Computed values

1. BeGeAsP in I2_12_12_1: r2SCAN temperature derivative of the valence band maximum energy at 300 K without thermal expansion 0.11 meV/K, fixed-lattice zero-point renormalisation of the valence band edge 30 meV, electron–phonon renormalisation of the valence band maximum at 300 K with fixed lattice parameters 50 meV
2. B3 beryllium selenide: r2SCAN temperature derivative of the valence band maximum energy at 300 K without thermal expansion 0.19 meV/K, fixed-lattice zero-point renormalisation of the valence band edge 77 meV, electron–phonon renormalisation of the valence band maximum at 300 K with fixed lattice parameters 109 meV
3. β-yttrium fluoride: r2SCAN temperature derivative of the valence band maximum energy at 300 K without thermal expansion 1.03 meV/K, fixed-lattice zero-point renormalisation of the valence band edge 639 meV, electron–phonon renormalisation of the valence band maximum at 300 K with fixed lattice parameters 820 meV
4. ordered Mg0.75Hg0.25S in Pmn2_1: r2SCAN temperature derivative of the valence band maximum energy at 300 K without thermal expansion 0.40 meV/K, fixed-lattice zero-point renormalisation of the valence band edge 108 meV, electron–phonon renormalisation of the valence band maximum at 300 K with fixed lattice parameters 189 meV